Calculated properties

* P2O2NH7 in P1: r2SCAN+D4 unit-cell volume 136.8 Å³, number of atoms in the cell 12